Calculated properties

r2SCAN gives monoclinic Ti3Ni2Rh2 (space group C2/m, #12) an unscreened free-carrier plasma energy ħω_p of 2.85 eV, a lowest bare plasma energy over all polarisations of 2.51 eV, a ħω of the lowest plasmon of 12.69 eV, an opaque-surface solar absorptance α_sol of 40 %, a luminous transmittance of a 10 nm thick film of 15 % and a bandwidth of hyperbolic dispersion of 0.00 eV.

r2SCAN gives orthorhombic V4CrAl3 (space group Pmmn, #59) a largest local spin moment inside an integration sphere of 2.64 μB.